Calculated properties

At the DFT-r2SCAN level, Pd3AgAu4 [C2/m] shows a principal component of the electric field gradient at the silver site of 2.01 ×10²¹ V/m² and an asymmetry parameter of the electric field gradient at Ag of 0.06. At the r2SCAN+U+rVV10 level, NiV2F12 [P-1] shows a principal component of the electric field gradient at the nickel site of -0.52 ×10²¹ V/m², an asymmetry parameter of the electric field gradient at Ni of 0.56, a magnitude of e²qQ/h at the Ni site of 2.05 MHz, a highest nuclear quadrupole resonance frequency of nickel of 1.08 MHz, a principal component of the electric field gradient at the vanadium site of 0.84 ×10²¹ V/m² and an asymmetry parameter of the electric field gradient at V of 0.22. At the r2SCAN+rVV10 level, BaCu2BiSb [P4/nmm] shows a principal component of the electric field gradient at the barium site of 3.28 ×10²¹ V/m², an asymmetry parameter of the electric field gradient at Ba of 0.00, a magnitude of e²qQ/h at the Ba site of 18.7 MHz, a highest nuclear quadrupole resonance frequency of barium of 9.36 MHz, a principal component of the electric field gradient at the bismuth site of -65.3 ×10²¹ V/m² and an asymmetry parameter of the electric field gradient at Bi of 0.00. According to DFT-r2SCAN, VWIr3 [P-1] has a principal component of the electric field gradient at the vanadium site of -1.24 ×10²¹ V/m², an asymmetry parameter of the electric field gradient at V of 0.24, a magnitude of e²qQ/h at the V site of 1.56 MHz, a highest nuclear quadrupole resonance frequency of vanadium of 0.333 MHz and a principal component of the electric field gradient at the tungsten site of 6.95 ×10²¹ V/m². According to r2SCAN+U, Ag4Ni3Sb2O10 [C2/m] has a principal component of the electric field gradient at the antimony site of 6.60 ×10²¹ V/m², an asymmetry parameter of the electric field gradient at Sb of 0.15, a magnitude of e²qQ/h at the Sb site of 86.7 MHz and a highest nuclear quadrupole resonance frequency of antimony of 25.9 MHz. According to DFT-r2SCAN, Mg4Ir2InGe [P-6m2] has a principal component of the electric field gradient at the indium site of 28.9 ×10²¹ V/m², an asymmetry parameter of the electric field gradient at In of 0.00, a magnitude of e²qQ/h at the In site of 539 MHz, a highest nuclear quadrupole resonance frequency of indium of 89.8 MHz, a principal component of the electric field gradient at the germanium site of 16.6 ×10²¹ V/m² and an asymmetry parameter of the electric field gradient at Ge of 0.00. According to DFT-r2SCAN, Ba3AgNb2O9 [C2/m] has a principal component of the electric field gradient at the silver site of -11.4 ×10²¹ V/m², an asymmetry parameter of the electric field gradient at Ag of 0.11, a principal component of the electric field gradient at the niobium site of -2.22 ×10²¹ V/m², an asymmetry parameter of the electric field gradient at Nb of 0.78, a magnitude of e²qQ/h at the Nb site of 17.1 MHz and a highest nuclear quadrupole resonance frequency of niobium of 2.71 MHz. According to DFT-r2SCAN, KNO2 [P2_1/c] has a principal component of the electric field gradient at the potassium site of -0.77 ×10²¹ V/m², an asymmetry parameter of the electric field gradient at K of 0.97, a magnitude of e²qQ/h at the K site of 1.13 MHz, a highest nuclear quadrupole resonance frequency of potassium of 0.646 MHz, a principal component of the electric field gradient at the nitrogen site of -12.0 ×10²¹ V/m² and an asymmetry parameter of the electric field gradient at N of 0.34. At the r2SCAN+rVV10 level, Fr2Zn3I8 [Cm] shows a principal component of the electric field gradient at the francium site of -7.20 ×10²¹ V/m² and an asymmetry parameter of the electric field gradient at Fr of 0.47. According to DFT-r2SCAN, Sc4ON [Imma] has a principal component of the electric field gradient at the oxygen site of 0.39 ×10²¹ V/m², an asymmetry parameter of the electric field gradient at O of 0.49, a magnitude of e²qQ/h at the O site of 0.244 MHz, a highest nuclear quadrupole resonance frequency of oxygen of 0.070 MHz, a principal component of the electric field gradient at the nitrogen site of -0.37 ×10²¹ V/m² and an asymmetry parameter of the electric field gradient at N of 0.11. According to DFT-r2SCAN, LaAu2Sn2 [I4/mmm] has a principal component of the electric field gradient at the lanthanum site of 8.87 ×10²¹ V/m², an asymmetry parameter of the electric field gradient at La of 0.00, a magnitude of e²qQ/h at the La site of 44.2 MHz, a highest nuclear quadrupole resonance frequency of lanthanum of 9.47 MHz, a principal component of the electric field gradient at the tin site of -15.3 ×10²¹ V/m² and an asymmetry parameter of the electric field gradient at Sn of 0.00. At the DFT-r2SCAN level, Nb8Fe2PdSb4 [I-42m] shows a principal component of the electric field gradient at the niobium site of 6.29 ×10²¹ V/m², an asymmetry parameter of the electric field gradient at Nb of 0.67, a magnitude of e²qQ/h at the Nb site of 48.6 MHz, a highest nuclear quadrupole resonance frequency of niobium of 7.81 MHz, a principal component of the electric field gradient at the iron site of -0.94 ×10²¹ V/m² and an asymmetry parameter of the electric field gradient at Fe of 0.26.